Calculated properties

We ran hybrid DFT (HSE06) on HfAuAl in P-6m2 and found that its calculated energy gap is 0.00 eV. When ScInS2 in R-3m is calculated with DFT (r2SCAN), the calculated energy gap is 0.62 eV. We ran hybrid DFT (HSE06) on clinopyroxene CaZnGe2O6 in C2/c and found that its calculated energy gap is 4.55 eV. We ran hybrid DFT (HSE06) on IrB in Cmcm and found that its calculated energy gap is 0.00 eV. We ran DFT (r2SCAN) on Ba3Sr2Au4 in C2/m and found that its calculated energy gap is 0.00 eV. We ran r²SCAN+rVV10 on C32H28N6NiO4 in P-1 and found that its calculated energy gap is 2.33 eV. When RuPtCuAl3 in Cmmm (1:1 superlattice) is calculated with DFT-PBEsol, the calculated energy gap is 0.00 eV. We ran DFT (LDA) on the (100) surface plane of ZrPd2Cu in Pmmn (film thickness 9.1 Å) and found that its calculated energy gap is 0.00 eV. We ran hybrid DFT (HSE06) on RbIBrF in R3m and found that its calculated energy gap is 2.94 eV. We ran r²SCAN+rVV10 on rock-salt hafnium carbide in Fm-3m and found that its calculated energy gap is 0.00 eV. We ran hybrid DFT (HSE06) on ordered K0.5Na0.5CuTe0.5Se0.5 in P-3m1 (2:2 superlattice) and found that its calculated energy gap is 0.88 eV. When LiH2F3 in Pnma is calculated with hybrid DFT (HSE06), the calculated energy gap is 10.64 eV.